Formula  Symmetry  Functional  Remark  Result
Y3CuZn2  P4/mmm  vdW-DF3-opt1  -  unit cell volume (6 atoms) 126.6 Å³
Ti4Ru  I4/m  r²SCAN+rVV10  -  unit cell volume (Z = 2) 158.9 Å³; volume per atom 15.89 Å³
hexagonal LaCl3  P63/m  DFT (PBE)  -  unit cell volume (8 atoms) 219.2 Å³
ErCrTeO6  P-31c  PBE+U  -  unit cell volume (18 atoms) 225.0 Å³
kesterite-type copper zinc silicon sulfide  -  DFT (r2SCAN)  -  unit cell volume 286.6 Å³; number of atoms in the cell 16
CrTeO6  P4/mmm  LAK  -  unit cell volume (Z = 1) 100.8 Å³
L21 Fe2VAl  -  DFT (r2SCAN)  -  unit cell volume (Z = 4) 181.1 Å³; volume per atom 11.32 Å³
ordered Mg0.75Zn0.25S  P-43m  vdW-DF3-opt1  -  unit cell volume (8 atoms) 173.4 Å³
Ta2Mo5Co  Pmmm  DFT (r2SCAN)  -  unit cell volume 125.1 Å³; number of formula units Z 1; volume per atom 15.64 Å³
Hf5Mn4Co  P4/mmm  DFT (PBEsol)  -  unit cell volume (Z = 1) 151.7 Å³
Fe2CoGe  P4/mmm  DFT (r2SCAN)  -  unit cell volume 48.84 Å³; number of formula units Z 1; volume per atom 12.21 Å³
Cu2AgZn  P4/mmm  hybrid DFT (HSE06)  -  unit cell volume (4 atoms) 55.79 Å³
Fe3Co2Ni  P2/m  MEAM (force field)  -  unit cell volume 139.1 Å³; number of formula units Z 2; volume per atom 11.59 Å³
Y4Si3Ge  Cm  PET-OMat-S (machine-learned potential)  -  unit cell volume 351.9 Å³; number of formula units Z 2
Ni3RuSb3  P2_1/c  r²SCAN+rVV10  -  unit cell volume (Z = 8) 905.0 Å³
Ni (nickel)  -  r²SCAN+rVV10  -  unit cell volume 41.64 Å³; number of atoms in the cell 4
CdZrF6 (cadmium hexafluorozirconate)  R-3  DFT (r2SCAN)  -  unit cell volume (hexagonal axes, 24 atoms) 415.4 Å³
CaCl2 (calcium chloride)  Pca2_1  DFT (r2SCAN)  -  unit cell volume (Z = 4) 302.9 Å³
CoCu  P-3m1  MEAM (force field)  -  unit cell volume 45.92 Å³; number of formula units Z 2
Ca8Mg8ZrO4(AsO4)7F8  C2  r²SCANh  -  unit cell volume (128 atoms) 1574 Å³
ordered Ba0.5Sr0.5BiO3  Cm  DFT (r2SCAN)  -  unit cell volume 323.1 Å³; number of atoms in the cell 20; volume per atom 16.16 Å³
Sr2EuSnS4  P2/m  DFT (r2SCAN)  -  unit cell volume (Z = 1) 212.8 Å³; volume per atom 26.60 Å³
SbNbTe4  P-6m2  PBE+D3(BJ)  -  unit cell volume (6 atoms) 166.4 Å³; volume per atom 27.73 Å³
hexagonal close-packed magnesium metal  -  DFT (PBEsol)  -  unit cell volume (2 atoms) 44.97 Å³
Be2ScF7  C2/m  DFT (r2SCAN)  -  unit cell volume (40 atoms) 667.6 Å³
Rb2MgCdF6  Fm-3m  DFT (LDA)  -  unit cell volume 567.4 Å³; number of formula units Z 4
Cu2CdGeSe4 (copper cadmium germanium selenide)  Aem2  DFT (r2SCAN)  -  unit cell volume 742.8 Å³; number of formula units Z 4; volume per atom 23.21 Å³
LuZrRhZn  P4/nmm  DFT (r2SCAN)  -  unit cell volume (Z = 2) 153.2 Å³
RhCo4  Immm  DFT (PBEsol)  -  unit cell volume (10 atoms) 111.6 Å³; volume per atom 11.16 Å³
Co4NiSi5  P4/m  hybrid DFT (HSE06)  doubtful  unit cell volume 105.7 Å³; number of formula units Z 1; volume per atom 10.57 Å³
IrSiP  Pmn21  DFT (r2SCAN)  -  unit cell volume (6 atoms) 91.02 Å³
Sr2PdAuIn4  Amm2  MACE-MPA-0 (machine-learned potential)  -  unit cell volume 413.3 Å³; number of atoms in the cell 16